{"compound": "C3V2Y4Zn3", "space_group": "C2/c", "method": "r2SCAN", "Y 4d PDOS at EF (states/eV/Y atom)": 0.49, "V 3d PDOS at EF (states/eV/V atom)": 0.95, "Zn 3d PDOS at EF (states/eV/Zn atom)": 0.008, "C 2p PDOS at EF (states/eV/C atom)": 0.084}
{"compound": "copper metagermanate", "space_group": "P2_1/c", "system": "at a temperature of 300 K", "method": "r2SCAN", "a-axis lattice thermal conductivity [W/(m·K)]": 11, "b-direction phonon thermal conductivity kph [W/(m·K)]": 11, "κL along c [W/(m·K)]": 14}
{"compound": "MnScTi2", "space_group": "Pmmn", "method": "r2SCAN", "maximum local moment m_max [Bohr magnetons]": 3.89, "net magnetization [T]": 0.03, "spin polarization ratio at the Fermi energy (absolute value) [%]": 39}
{"compound": "Cs2I8Mn3", "space_group": "C2/m", "method": "r2SCAN+U+rVV10", "formation energy from the elements [eV atom⁻¹]": -1.09}
{"compound": "Ba4Mn3O12Y", "space_group": "R-3m", "method": "r2SCAN+U", "largest sphere-integrated spin magnetic moment [Bohr magnetons]": 2.54}
{"compound": "B2Mg2Rh5Zn", "space_group": "P4/mbm", "method": "r2SCAN", "Im ε_inter at ħω = 0.5 eV": 44, "Im ε_inter at ħω = 0.75 eV": 38, "Im ε_inter at ħω = 1 eV": 25, "Im ε_inter at ħω = 1.25 eV": 20, "Im ε_inter at ħω = 1.5 eV": 20, "Im ε_inter at ħω = 2 eV": 14}
{"compound": "Sr6Bi2PN", "space_group": "P21/c", "method": "r2SCAN+rVV10", "calculated minimum direct band gap [eV]": 0.95, "calculated electronic band gap Eg with SOC included [eV]": 0.74}
{"compound": "Bi4Cu3O14V2", "space_group": "P-1", "method": "r2SCAN+U", "mean Bi Bader volume [Å3]": 18.6, "mean Cu Bader volume [Å3]": 10.3, "mean V Bader volume [Å3]": 7.5, "mean O Bader volume [Å3]": 13.5}
{"compound": "BiSiTe3", "space_group": "P-31m", "system": "electrons", "method": "HSE06 + spin-orbit coupling", "thermoelectric power at 300 K and a carrier density of 1e+18 cm⁻³ [μV/K]": -255, "thermoelectric power at 300 K and a carrier density of 1e+19 cm⁻³ [μV/K]": -103, "thermoelectric power at 300 K and a carrier density of 1e+20 cm⁻³ [μV/K]": -41}
{"compound": "Sc3MgN", "space_group": "Pm", "method": "r2SCAN", "net magnetization [T]": 0.047, "spin polarisation P(EF) [%]": 8}
{"compound": "B2MgOs", "space_group": "Pnma", "method": "r2SCAN", "bulk modulus B [GPa]": 211}
{"compound": "GeMg6O8", "space_group": "Fm-3m", "system": "(001) biaxial strain, ε = -1.6%", "method": "mTASK", "effective mass of electrons [m0]": 0.43}
{"compound": "Rh6SbSn", "space_group": "Fm-3m", "method": "r2SCAN", "mean Rh Bader volume [Å3]": 15.3, "mean Sn Bader volume [Å3]": 14.1, "mean Sb Bader volume [Å3]": 15.3}
{"compound": "ErLiSSe", "space_group": "R3m", "method": "r2SCAN shifted to the HSE06 gap", "remark": "4f levels left out", "direct optical absorption onset E_onset at 1 μm⁻¹ [eV]": 3.81, "calculated onset–gap separation (E_onset − E_gap) [eV]": 1.16, "direct optical absorption onset E_onset at 10 μm⁻¹ [eV]": 3.85, "absorption coefficient at 589 nm from direct transitions [per μm]": 0.00, "ideal solar conversion efficiency of a 0.5 micron thick PV cell without phonon-assisted absorption [%]": 0.1}
{"compound": "Cl4LuNa", "space_group": "Pbcn", "system": "at a temperature of 300 K", "method": "r2SCAN+rVV10", "ω at 50% κph accumulation (100 nm grains) [cm^-1]": 30, "ω at 90% κph accumulation (100 nm grains) [cm^-1]": 121}
{"compound": "SSe2TeZn4", "space_group": "Pmm2", "system": "shear strain of +2.4% between the [100] and [010] directions", "method": "PBEsol", "calculated band-gap energy [eV]": 0.99}
{"compound": "CaCo2O4", "space_group": "Pnma", "system": "temperature: 300, grain: 20, mass of: Co, mass: 27.0", "method": "Boltzmann equation in the hybrid HSE06, with Co's mass set to 27", "orientationally averaged κph at T = 300 K from the BTE with HSE06 force constants and an artificial mass for one element [W/(m·K)]": 32.11, "largest eigenvalue of the κl tensor at 300 K (Peierls–Boltzmann equation, HSE06, mass of one species rescaled) [W/(m·K)]": 57.15, "phonon thermal conductivity κph in the lowest-κ direction at 300 K, from the Boltzmann equation with the HSE06 hybrid functional and a modified mass for one element [W/(m·K)]": 19.56, "κph along the most conductive direction divided by κph along the least conductive at 300 K (Peierls–Boltzmann equation, HSE06, one element's mass artificially changed)": 2.92, "mean lattice thermal conductivity κl at 300 K from HSE06 Boltzmann transport, with all elements monoisotopic and one assigned a different mass [W/(m·K)]": 32.96, "average fractional linewidth Γ/ω at T = 300 K from the HSE06 phonon BTE with a fictitious mass for one atomic species [%]": 0.50}
{"compound": "Be4Te3Se", "space_group": "P-4m2", "system": "Te vacancy, site 2f at 0.5 0.5 0.26", "method": "HSE06", "remark": "further charges may be stable", "E(2+/1+) - E_VBM [eV]": 1.33, "E_CBM - E(2+/1+) [eV]": 1.29, "E(1+/0) - E_VBM [eV]": 1.41, "E_CBM - E(1+/0) [eV]": 1.21}
{"compound": "C9H11BrN2O3", "space_group": "P-1", "method": "r2SCAN+rVV10", "elastic modulus c11 [GPa]": 30.9, "elastic modulus c12 [GPa]": 12.4, "elastic modulus c13 [GPa]": 10.5, "elastic modulus c22 [GPa]": 19.1, "elastic modulus c23 [GPa]": 5.7, "elastic modulus c33 [GPa]": 40.9}
{"compound": "SSbSn4Te2", "space_group": "P2/m", "method": "r2SCAN+rVV10", "intraband plasma frequency [eV]": 4.44, "RMS Fermi velocity [×10⁵ m/s]": 7.47, "ρ0 × λ [×10⁻¹⁶ Ω m²]": 20.4, "ωp,min [eV]": 4.25, "ħω_p (max) [eV]": 4.55, "resistivity–mean free path product along the best axis [×10⁻¹⁶ Ω m²]": 19.2}
{"compound": "Li2Sc2PdPtAl2", "space_group": "P-4m2", "method": "r2SCAN", "EFG asymmetry parameter η at the Sc site": 1, "Sc quadrupolar coupling magnitude [MHz]": 4.24, "highest-frequency Sc NQR line [MHz]": 0.810, "EFG Vzz (Pd) [×10²¹ V/m²]": -1.31, "EFG asymmetry parameter η at the Pd site": 0.00}
{"compound": "BaO11V6", "space_group": "Cmcm", "method": "r2SCAN+U", "hole effective mass along c [m0]": 3.9, "hole mass along the b-axis [m0]": 4.1, "hole effective mass along the a axis [m0]": 5.7}
{"compound": "AgBr6Fr2Lu", "space_group": "Fm-3m", "method": "r2SCAN+rVV10", "energy above hull (E_hull) [meV per atom]": 0.0, "crystallographic density Dx [g/cc]": 5.86, "energy of formation including the spin-orbit interaction [eV atom⁻¹]": -1.775}
{"compound": "Im-3m Mo(110) on Pnma NiGe(101)", "method": "r2SCAN+rVV10", "work of separation (WoS) [J/m^2]": 4.16, "minimum distance across the interface d_min [Å]": 2.40, "ΔΦ (Mo relative to NiGe) [eV]": 0.07}